Computed values

Bi1 Fe1 O6 Sb1 [P-3, #147]
functional: r²SCAN+U
root-mean-square displacement of oxygen along the c axis at 298 K: 0.085 Å
298 K rms displacement ⟨u_⊥c²⟩^(1/2) of oxygen atoms: 0.076 Å